Simulation summary

r2SCAN+rVV10 gives a neutral Ti vacancy in Ti2N [P-3m1] (27-atom cell, N-rich) a defect formation energy of 1.80 eV.
r2SCAN+U gives BaMnSnF$_{6}$ [P3] a mean spins with what they induce (Mn) of 5 μB.
DFT (r2SCAN) gives Na$_{2}$YF$_{6}$ [P$\bar{6}$2m] a unscreened plasma energy of free electrons of 0.87 eV, a least unscreened plasma energy over polarisations of 0.57 eV, a lowest plasmon of 1.58 eV, a width of clear window above plasmon of 8.79 eV, a sunlight absorbed by an opaque piece of 79 % and a daylight through a 10 nm film of 99 %.
DFT (r2SCAN) predicts that a neutral Si vacancy in Sr$_{5}$Si$_{2}$As [I4/mcm] (simulation box of 32 atoms) has a largest shift of a host atom of 0.174 Å.
DFT (r2SCAN) gives Rh$_{5}$Cd$_{2}$SiB$_{2}$ [Pmm2] (nonmagnetic calculation) a computed band gap of 0.00 eV.
DFT (r2SCAN) predicts that YSnO2N [P63cm, hexagonal] has an energy of formation of -2.21 eV/atom.
r2SCAN+rVV10 gives Ba$_{2}$NiGa [R3m] a log moment slope with log volume of -1.15 and a hydrostatic bulk modulus of 16.7 GPa.
r2SCAN+rVV10 shifted to the HSE06 gap predicts that GdRhCl6 [C2, monoclinic] has a refractive index at long wavelengths of 1.97, an electronic permittivity of 3.88, a refractive index at 589 nm of 2.03, a birefringence at long wavelengths of 0.041, a birefringence at 589 nm of 0.048 and a Abbe number of 20.
hybrid DFT (HSE06) predicts that Rb$_{6}$H$_{4}$ClF [C2/m] has an energy of formation of -0.90 eV/atom.
DFT (r2SCAN) predicts that Ti$_{3}$Ru$_{4}$Zn [R$\bar{3}$m] has a reflectance (450 nm) of 60 %, a reflectance (550 nm) of 57 %, a reflectance (633 nm) of 57 % and a reflectance (650 nm) of 56 %.
DFT (r2SCAN) predicts that SrMgAl$_{2}$Sn [Imm2] has a nearest neighbours (Al–Al) of 2.71 Å, a nearest neighbours (Al–Sn) of 2.71 Å, a nearest neighbours (Mg–Al) of 2.76 Å and a nearest neighbours (Sr–Sn) of 3.52 Å.
r2SCAN+rVV10 gives the Ag(001)–MoB$_{2}$(01$\bar{1}$2) interface a work of separation of 2.43 J/m², a work of adhesion (at most twice the metal's surface energy) of 2.43 J/m², a contact angle of 29 degrees and a spacing of 1.91 Å.
DFT (r2SCAN) gives La$_{2}$RhAl$_{3}$ [R$\bar{3}$m] a width of hyperbolic range of 0.00 eV and a mean interband ε2 from 800 to 2500 nm of 48.
r2SCAN+rVV10 predicts that PrTbH$_{2}$Cl$_{4}$ [P$\bar{6}$m2] has a distance to the next valence band of 0.36 eV.
r2SCAN+SOC gives CaY$_{3}$Mn$_{4}$Si$_{4}$ [P4mm] a magnetic anisotropy constant of 0.32 MJ/m³ and a magnetic anisotropy energy of 0.12 meV per magnetic atom.
r2SCAN+rVV10 with HSE06 band edges gives Al on Si's site in CsSmSiS4 [P212121] (in the growth that favours it most) a formation energy with Fermi level in mid gap of 0.21 eV.